DFT results

Be2TeSe (I-42d) by HSE06 → clamped-ion dielectric permittivity ε(∞) 6.22, optical index n 2.49, Δn 0.004, sub-bandgap reflectance 0.183, αel 12.0 Å³ per formula unit
BaSr2CaTe4 (P2/m) by HSE06 → clamped-ion dielectric permittivity ε(∞) 5.46, optical index n 2.34, Δn 0.006, sub-bandgap reflectance 0.160, αel 42.7 Å³ per formula unit